With r2SCAN+rVV10, we obtain for Ca1 La5 Se8 (I-4) a volume of the unit cell of 738.4 Å³ and a number of atoms in the cell of 28.

Calculations on PdAuSn8 (C222) with DFT (r2SCAN) yield a volume of the unit cell (20 atoms) of 495.8 Å³.

With EAM (force field), we obtain for Pt2Ni2Cu5Al (C2) a volume of the unit cell of 242.4 Å³ and a number of atoms in the cell of 20.

Calculations on W2VSe6 (C2/m) with rev-vdW-DF2 yield a volume of the unit cell of 378.7 Å³, a number of formula units Z of 2 and a volume per atom of 21.04 Å³.

Calculations on Ga2 Li1 Ru1 (P4/mmm) with DFT (r2SCAN) yield a volume of the unit cell of 54.56 Å³ and a number of formula units Z of 1.

With DFT (PBEsol), we obtain for N2 O1 Zr2 (I4/mmm) a volume of the unit cell of 175.6 Å³ and a number of atoms in the cell of 10.

With DFT-LDA, we obtain for SnGe8Pb3 (Pmm2) a volume of the unit cell (Z = 1) of 316.6 Å³.

Calculations on HfZrTiN3 (C2) with hybrid DFT (HSE06) yield a volume of the unit cell (12 atoms) of 132.1 Å³ and a volume per atom of 11.01 Å³.